AgMgY4Zn2 (No. 166) by r²SCAN -> position of the reflectivity dip 400 nm, reflectivity at the dip wavelength 45 %
Bi5La3O12 (No. 217), at 600 K by r²SCAN -> Λ_median of heat-carrying phonons 29 nm, v_median of heat-carrying phonons 2.1 km/s, median τph (heat carriers) 10 ps
(110) InSnSr2 surface (No. 225), 11.3 Å film by GGA-PBEsol (remark: doubtful) -> N(E) within ~0.2 eV of EF 0.609 states/eV per atom
CaRhZn3 (No. 129) by r²SCAN -> modulus of elasticity in shear 17 GPa, Young's modulus 48 GPa
AsIn, interstitial In by r2SCAN+rVV10 with HSE06 band edges (remark: further charges may be stable) -> number of unpaired electrons in the +2 charge state 1
Pt2SrY (No. 31) by r²SCAN -> mean atomic volume 24.2 Å³/atom
HfSe6TaTi (No. 1), neutral Ta vacancy, 36-atom cell, from the pure elements by r2SCAN+D3(BJ) -> defect formation enthalpy ΔHf 3.53 eV
AsCdGeP (No. 24), p-type carriers by HSE06 + spin-orbit coupling -> Seebeck coefficient at 600 K and a carrier concentration of 1e+18 cm⁻³ 539 uV/K, Seebeck coefficient at 600 K and a carrier concentration of 1e+19 cm⁻³ 348 uV/K, Seebeck coefficient at 600 K and a carrier concentration of 1e+20 cm⁻³ 189 uV/K, Seebeck coefficient at 600 K and a carrier concentration of 1e+21 cm⁻³ 83 uV/K
BGa3P3Sb (No. 38) by HSE12s+SOC -> calculated bandgap energy 1.41 eV
Ca3Fe2N4 (No. 44), at 600 K by r²SCAN -> 3rd-order/2nd-order force ratio in percent for thermal displacements with classical statistics 23, 4ph percentage of the scattering rate of heat-carrying modes 22, 100 × κC/(κP + κC) 21
AgAl4Ca2Pt3 (No. 115) by r²SCAN -> electric field gradient (EFG) Vzz at calcium nuclei 1.41 ×10²¹ V/m², quadrupole asymmetry parameter for calcium 0.28, size of the Ca NMR quadrupolar coupling CQ 1.39 MHz, highest ν_NQR(Ca) 0.295 MHz, electric field gradient (EFG) Vzz at silver nuclei 8.24 ×10²¹ V/m², quadrupole asymmetry parameter for silver 0.00
Mn3Co4Si (I4/mmm), (114) surface by r²SCAN -> adsorption energy E_ads of F at the r2SCAN level -1.402 eV
Br6CeInRb2 (No. 14) by r2SCAN+U -> E_form -1.86 eV per atom
Fe7Ta6 (No. 166) by r²SCAN -> total DOS at the Fermi energy calculated with SOC 0.78 per eV per atom, spin-orbit-corrected cohesive energy E_coh 6.05 eV per atom
MgNi2O4 (No. 63) by r2SCAN+U -> elastic constant C44 97.9 GPa, elastic constant C55 56.9 GPa, elastic constant C66 69.6 GPa
hexagonal O4PY (No. 180) by r²SCAN -> electron DOS effective mass 0.74 mₑ, effective conduction band density of states (300 K) 1.6e+19 cm⁻³, energy separation between the two lowest conduction bands 0.46 eV, hole effective mass mp* 3.5 mₑ, mh* (DOS) 3.5 mₑ, effective density of states at the valence band edge at 300 K 1.6e+20 cm⁻³